{"formula": "KFeMo₂O₈", "sg": "P3̄m1", "xc": "r2SCAN+U", "principal component of the electric field gradient at the molybdenum site [×10²¹ V/m²]": 1.68, "Mo-site field-gradient asymmetry parameter": 0.01, "Mo quadrupolar coupling constant CQ (absolute value) [MHz]": 0.893, "highest zero-field quadrupole resonance frequency of the Mo nuclei [MHz]": 0.268}